Computed values

formula	symmetry	system	method	remark	result
Fm-3m TiN(100) on I4/mmm MoSi2(001)	-	-	r2SCAN+rVV10	-	work of separation 1.52 J/m²; shortest distance across 1.85 Å; contact potential -1.78 eV
CrTiSi3C5	No. 156	-	DFT (r2SCAN)	-	formation energy -0.1 eV per atom
beta-cristobalite silica	No. 122	-1% uniaxial strain along [110]	DFT (PBEsol)	-	energy relative to the unstrained cell 0.401 meV/atom; uniaxial stress, positive in tension -0.460 GPa
Be(BH4)2	No. 15	-	r2SCAN+rVV10	-	electron mass (along c) 0.46 m_e; electron mass (along b) 2.6 m_e; electron mass (normal to the bc plane) 7.0 m_e
1T-tantalum carbosulfide	-	neutral vacancy on the Ta sublattice (VTa), Ta-rich	r2SCAN+rVV10	-	unrelaxed formation energy 6.27 eV; change of net moment 0.0 μB
strontium magnesium copper arsenide Sr3Mg2Cu2As4	No. 164	vacancy on the Sr sublattice (VSr), site 2c at 0 0 0.27, in the growth that favours it most	r2SCAN with HSE06 band edges	-	formation energy with Fermi level at valence band top (charge 0) 1.54 eV; formation energy with Fermi level at valence band top (charge -1) 1.55 eV; formation energy with Fermi level at valence band top (charge -2) 1.62 eV
indium zirconium tantalum oxide InZrTaO6	No. 163	-	DFT (r2SCAN)	-	volume 12 Å³ per atom
Nb4AlSiC2	No. 187	Ge replacing Si (GeSi), 1 in 4	DFT (r2SCAN)	-	lattice constant a 3.163 Å; lattice constant c 13.19 Å; mean distance from the doped site to its 6 nearest neighbours 2.688 Å; change in volume per atom 0.380 %
K3RbAg2Sb2	Pm	-	DFT (r2SCAN)	without LO-TO splitting	highest zone-center phonon 190 cm⁻¹
CaZrGe2O7	No. 5	-	hybrid DFT (HSE06)	-	electronic permittivity 3.25; refractive index 1.80; birefringence 0.030; reflectance below the gap 0.082; electronic polarisability 15.1 Å³ per formula unit
non-crystalline Ti0.13Te0.87O2	-	-	r2SCAN+rVV10	a learned potential made the glass	mean Born charge (O) -2.32 e; mean Born charge (Te) 4.50 e; mean Born charge (Ti) 5.42 e
Li3NbS3Se	No. 160	-	PET-OMat-S (machine-learned potential)	without LO-TO splitting	highest zone-center phonon 466 cm⁻¹